Simulation summary

| Formula | Symmetry | Method | Net moment [μB per formula unit] |
|---|---|---|---|
| RhNi3 | I4/mmm | PBEsol | 2.66 |
| Ca3AgSn3 | C2/m | r2SCAN | 0.00 |
| silver copper sulfide | #62 | HSE06+D3 | 0.00 |
| CaTiSi$_{2}$Se$_{6}$ | #146 | r2SCAN | 0.00 |
| CuIn5S8 | F-43m | r2SCAN | 0.00 |
| Li2NbCl6 | Pnnm | r2SCAN | 0.00 |
| NbW$_{4}$TiC$_{6}$ | #187 | AM05 | 0.46 |
| Yb2RhIrO6 | C2/m | r2SCAN | 2.0 |